We ran DFT-HSE06 on silver lead bromide (AgPbBr3) (space group No. 6) (+1.2% biaxial strain parallel to (001)) and found that its computed VBM–CBM gap is 3.31 eV.
We ran DFT-HSE06 on a thin film exposing the (111) face of TiRh3 intermetallic (around 13 angstroms thick, outermost rhodium swapped out for iridium) and found that its computed VBM–CBM gap is 0.00 eV.
When TaSbV2O10 (space group Amm2) is calculated with DFT-PBEsol, the computed VBM–CBM gap is 1.63 eV.
When Sr6SeTe3S2 (space group C2) (on the lattice of Ca6SeTe3S2) is calculated with DFT-HSE06, the computed VBM–CBM gap is 1.94 eV.
When zirconium monosulfide (space group No. 129) (under uniaxial strain of -2% in the [100] direction) is calculated with HSE12s, the computed VBM–CBM gap is 0.00 eV. Measurements on unstrained ZrS (NaCl type, Fm-3m) find a band gap of 0 eV (a metal, no gap).
We ran DFT-HSE06 on zirconium copper germanide (ZrCuGe2) (space group No. 129) and found that its computed VBM–CBM gap is 0.00 eV.
When PtAsSe4 (space group No. 12) is calculated with r2SCAN+rVV10, the computed VBM–CBM gap is 0.00 eV.
When RuAg2Br4F2 (space group No. 12) is calculated with DFT-HSE06, the computed VBM–CBM gap is 2.07 eV.
We ran DFT-HSE06 on Ca3Ag3Sb2As (space group P-62m) and found that its computed VBM–CBM gap is 0.00 eV.
We ran DFT-HSE06 on HfZn3AlGa2 intermetallic (space group No. 12) and found that its computed VBM–CBM gap is 0.00 eV.
We ran DFT-HSE06 on K2PS5 (space group P-1) and found that its computed VBM–CBM gap is 3.07 eV.
We ran DFT-HSE06 on Al5LiSb4Te2 (space group No. 8) and found that its computed VBM–CBM gap is 1.62 eV.
When La2MgRu2 intermetallic (space group No. 15) is calculated with DFT-r2SCAN, the computed VBM–CBM gap is 0.00 eV.
When Ba2CdF6 (space group Immm) is calculated with DFT-HSE06, the computed VBM–CBM gap is 6.83 eV.
We ran DFT-r2SCAN on RhPt7Cu4 intermetallic (space group No. 164) and found that its computed VBM–CBM gap is 0.00 eV.
When Zn2Mg2S3Te (space group No. 156) (pressurized to 6 GPa) is calculated with SCAN, the computed VBM–CBM gap is 0.65 eV.
We ran DFT-HSE06 on copper tin fluoride (CuSnF6) (space group No. 2) and found that its computed VBM–CBM gap is 4.60 eV.
When GaCd2AgSe2S2 (space group No. 8) is calculated with DFT-HSE06, the computed VBM–CBM gap is 0.98 eV.
We ran DFT-HSE06 on ZnAl4As4Te (space group R3m) (on the lattice of ZnAl4As4Se) and found that its computed VBM–CBM gap is 1.77 eV.
When cesium thallium lanthanum chloride (CsTl2LaCl6) (space group No. 146) is calculated with DFT-HSE06, the computed VBM–CBM gap is 5.13 eV.
When the (11-20) surface of NiAgCu2 intermetallic (space group No. 160) (7.9 Å slab) is calculated with DFT-HSE06, the computed VBM–CBM gap is 0.00 eV.
We ran DFT-HSE06 on sodium copper carbide (NaCuC2) (space group No. 123) and found that its computed VBM–CBM gap is 2.03 eV.
When MoVSe2Te2 (space group No. 156) is calculated with DFT-HSE06, the computed VBM–CBM gap is 0.00 eV.
When RuCuIn (space group P4/nmm) is calculated with MS-B86bl, the computed VBM–CBM gap is 0.00 eV.
We ran HSEsol on Na2CuAsS4 (space group I-42m) and found that its computed VBM–CBM gap is 2.00 eV.
We ran r2SCANh on In8Cu16PbB7Se31Cl (space group No. 1) and found that its computed VBM–CBM gap is 1.53 eV.
When Mg6ZrO8 (space group Fm-3m) is calculated with RS-DDH, the computed VBM–CBM gap is 7.48 eV.
We ran mTASK on Ni2Pd2TiZr2As4 (space group No. 6) (+3% biaxial strain parallel to (001)) and found that its computed VBM–CBM gap is 0.00 eV.
When the (110) surface of vanadium hafnium tantalum carbide (VHfTaC3) (space group No. 107) (4.4 Å slab) is calculated with HSE03, the computed VBM–CBM gap is 0.00 eV.
We ran DFT-r2SCAN on yttrium rhodium silicide (Y2RhSi) (space group No. 38) and found that its computed VBM–CBM gap is 0.00 eV.
When Ca2AuZn2 intermetallic (space group No. 12) is calculated with DFT-r2SCAN, the computed VBM–CBM gap is 0.00 eV.
When Co2SSe2 (space group R-3m) (on the lattice of Mn2SSe2) is calculated with rev-vdW-DF2, the computed VBM–CBM gap is 0.00 eV.